Calculated properties

Task: estimate the r2SCAN result for Mg4Ag2Ga3 (space group C2/m).
Answer: CIELAB lightness L* 91, colour parameter a* -1, b* value -1 and CIELAB chroma C* 1

Task: estimate the r2SCAN with HSE06 band edges result for Li on Ca's site in CaCuP (space group P63/mmc) (in the growth that favours it most).
Answer: formation energy at the VBM for charge state 0 -0.06 eV and formation energy at the VBM for charge state -1 -0.05 eV

Q: What does PET-OMAD-S (machine-learned potential) give for tetragonal CGe₂Si₅ (space group I-42m)?
A: The lowest zone-centre optic mode frequency (negative when imaginary) is 139.6 1/cm.

Q: What does r2SCAN+rVV10 give for orthorhombic MgCaSrSbAs (space group Cmc2₁)?
A: The avg. on-site spring constant k of Sr is 63 N/m, the avg. on-site spring constant k of Ca is 72 N/m, the avg. on-site spring constant k of Mg is 83 N/m, the avg. on-site spring constant k of Sb is 92 N/m and the avg. on-site spring constant k of As is 93 N/m.

Task: estimate the r2SCAN result for orthorhombic bismuth aluminum oxide (BiAlO₃) (space group Pcca) (at 300 K).
Answer: median vg (heat carriers, highest-κ direction) 2.0 km/s and median lifetime of the phonons responsible for heat conduction along the easiest heat-flow direction 8.6 ps

Task: estimate the r2SCAN result for a (100)-oriented surface of monoclinic Sc₄BaSi₅O₁₇ (space group P2₁/m) (top layer 2 O, then Sc₂O₇).
Answer: perpendicular relaxation of the outermost oxygen atoms away from the slab's central plane 0.01 angstrom

Q: What does PBEsol give for tetragonal nickel silver telluride (NiAgTe) (space group P4/nmm)?
A: The DOS within ~0.2 eV of EF is 0.530 states/eV per atom, the isotropic shear modulus μ (Hill approximation) is 20.92 GPa, the VRH Young's modulus is 58.57 GPa, the single-crystal elastic constant C11 is 139.4 GPa, the single-crystal elastic constant C12 is 71.46 GPa and the single-crystal elastic constant C13 is 73.31 GPa.

Q: What does MEAM (force field) give for MnNi2Co3 (space group C2/m)?
A: The isotropic shear modulus μ (Hill approximation) is 80.32 GPa, the VRH Young's modulus is 211.7 GPa, the Hill-averaged Poisson ratio is 0.318, the speed of sound (longitudinal, polycrystalline) is 5.892 km/s, the speed of sound (shear waves, polycrystal) is 3.045 km/s and the θD from elastic constants is 454.2 K.

Task: estimate the r2SCAN+rVV10 result for monoclinic strontium yttrium uranium phosphide (Sr₃Y₂UP₆) (space group C2/m) (at 300 K).
Answer: 3rd-order/2nd-order force ratio in percent for thermal displacements with classical statistics 16, four-phonon scattering as a percentage of all scattering of heat-carrying phonons 4 and coherences' conductivity κC as a percentage of total lattice thermal conductivity 2

Q: What does r2SCAN give for monoclinic calcium tantalum niobium nitride (Ca₂TaNbN₄) (space group P2/m)?
A: The Ca 3d PDOS at EF (states/eV/Ca atom) is 0.17, the Ta 5d PDOS at EF (states/eV/Ta atom) is 0.64, the Nb 4d PDOS at EF (states/eV/Nb atom) is 1.13 and the N 2p PDOS at EF (states/eV/N atom) is 0.14.

Q: What does r2SCAN+rVV10 give for Cs4PdP2S8 (space group P-1)?
A: The 44 component of the elastic stiffness tensor in Voigt notation is 8.8 GPa, the 55 component of the elastic stiffness tensor in Voigt notation is 7.8 GPa, the 66 component of the elastic stiffness tensor in Voigt notation is 6.9 GPa, the 14 component of the elastic stiffness tensor in Voigt notation is -1.8 GPa, the 15 component of the elastic stiffness tensor in Voigt notation is 0.3 GPa and the 16 component of the elastic stiffness tensor in Voigt notation is -3.7 GPa.

Task: estimate the r2SCAN with HSE06 band edges result for a NbS/α-Ga₂O₃(0001) Schottky contact (remark: this method failed its lab check).
Answer: Schottky barrier to the conduction band 1.20 eV and Schottky barrier to the valence band 3.42 eV

Q: What does LDA give for tetragonal Nb-Ru-Pt compound NbRuPt₂ (space group P4/mmm)?
A: The volume per atom is 14.6 Å^3/atom.

Task: estimate the r2SCAN result for BaCaPbBi (space group Pmmm).
Answer: lowest zone-centre optic mode frequency (negative when imaginary) 38.29 1/cm

Task: estimate the HSE06 + SOC result for free holes in tetragonal C₂₄H₂₀BRb (space group I-42m) (remark: The holes are so heavy that they may hop rather than move in bands, which the calculation assumes).
Answer: Seebeck coefficient S at T = 900 K and doping concentration 1e+18 cm⁻³ 813 uV/K, Seebeck coefficient S at T = 900 K and doping concentration 1e+19 cm⁻³ 614 uV/K, Seebeck coefficient S at T = 900 K and doping concentration 1e+20 cm⁻³ 416 uV/K and Seebeck coefficient S at T = 900 K and doping concentration 1e+21 cm⁻³ 211 uV/K

Q: What does r2SCAN give for Sc5ZrCo6 (space group Cmmm) (remark: metallic, and in good metals electrons carry most of the heat)?
A: The bulk/shear modulus ratio is 1.58, the longitudinal speed of sound is 5.80 km/s, the shear wave velocity is 3.40 km/s, the vm is 3.77 km/s, the Debye characteristic temperature is 449 K and the glass limit of κ_lat is 1.1 W m-1 K-1.

Q: What does r2SCAN give for monoclinic Zn₂La₂BN₃ (space group Pc)?
A: The magnetic moment is 0.00 μ_B/atom.

Task: estimate the r2SCAN with HSE06 band edges result for C on O's site in BaTe4O9 (space group C2/c) (site 8f at 0.01 0.5 0.06) (remark: further charges may be stable).
Answer: (+2/+4) CTL above the VBM 1.61 eV, (+2/+4) CTL below the CBM 2.68 eV, (0/+2) CTL above the VBM 1.84 eV, (0/+2) CTL below the CBM 2.46 eV, (-2/0) CTL above the VBM 2.42 eV and (-2/0) CTL below the CBM 1.88 eV

Task: estimate the r2SCAN result for TaNi4Pt (space group F-43m).
Answer: position of the reflectivity dip 510 nm and reflectivity at the dip wavelength 53 %

Q: What does r2SCAN give for tetragonal Ca-Zn-In compound Ca₅ZnIn₄ (space group P4/mmm)?
A: The DOS(EF) is 0.47 per eV per atom.

Task: estimate the r2SCAN result for cubic iron ruthenium rhodium germanide (FeRuRhGe) (space group F-43m) (remark: without LO-TO splitting).
Answer: ω_max(Γ) 233 1/cm

Q: What does r2SCAN give for orthorhombic Ni-Pd-Cu compound NiPd₆Cu₂ (space group Fmmm)?
A: The μ_Ni is 1.22 μ_B.

Task: estimate the r2SCAN+U result for trigonal lithium barium cerium chloride (LiBaCeCl₆) (space group P-31c).
Answer: formation energy per atom -2.58 eV per atom

Q: What does r2SCAN+rVV10 give for a (112)-oriented surface of tetragonal S₂O₅F₂ (space group P-42₁c)?
A: The surface energy is 0.13 J/m^2.

Task: estimate the r2SCAN result for Heusler-type Mn₃Si.
Answer: vibrational free energy F_vib at T = 50 K 46 meV per atom, vibrational free energy F_vib at T = 100 K 44 meV per atom, vibrational free energy F_vib at T = 200 K 34 meV per atom, vibrational free energy F_vib at T = 298 K 14 meV per atom, vibrational free energy F_vib at T = 600 K -88 meV per atom and vibrational free energy F_vib at T = 1000 K -281 meV per atom

Q: What does r2SCAN+D4 give for gamma-Ni₃₁Si₁₂?
A: The bulk modulus is 230 GPa.

Task: estimate the r2SCAN result for tetragonal sodium platinum hydride (Na₂PtH₄) (space group I4/mmm) (at 300 K).
Answer: 3rd-order/2nd-order force ratio in percent for thermal displacements with classical statistics 23, four-phonon scattering as a percentage of all scattering of heat-carrying phonons 13 and coherences' conductivity κC as a percentage of total lattice thermal conductivity 7

Q: What does HSE06 give for indium on the copper site (In_Cu) in monoclinic InCuSeS (space group Cc)?
A: The (+1/+2) CTL above the VBM is 0.96 eV, the (+1/+2) CTL below the CBM is 0.04 eV, the (0/+1) CTL above the VBM is 1.00 eV and the (0/+1) CTL below the CBM is 0.00 eV.

Task: estimate the r2SCAN result for the (112) surface of FePdP (space group Pnma).
Answer: electron work function 4.66 eV

Task: estimate the revPBE result for GdFeO3 (space group Pnma) (remark: the highest of several in any direction).
Answer: Γ-point LO phonon wavenumber 524 1/cm

Q: What does r2SCAN give for monoclinic niobium arsenide (Nb₇As₄) (space group C2/m)?
A: The 44 component of the elastic stiffness tensor in Voigt notation is 111 GPa, the 55 component of the elastic stiffness tensor in Voigt notation is 98.5 GPa, the 66 component of the elastic stiffness tensor in Voigt notation is 112 GPa, the 15 component of the elastic stiffness tensor in Voigt notation is -0.7 GPa, the 25 component of the elastic stiffness tensor in Voigt notation is 8.9 GPa and the 35 component of the elastic stiffness tensor in Voigt notation is 5.1 GPa.

Task: estimate the r2SCAN result for tetragonal Cu₂YGdO₂Te₂ (space group P4mm).
Answer: E_above_hull 39 meV per atom, cohesive energy of the solid 5.27 eV per atom, density ρ 7.30 g/cm3 and formation energy E_f calculated with spin–orbit coupling (SOC) -1.997 eV per atom